DFT results

r2SCAN run on Mo3NiPt2 (001) surface in Pmma, slab: large finished: adsorption energy of F by r2SCAN = -0.57 eV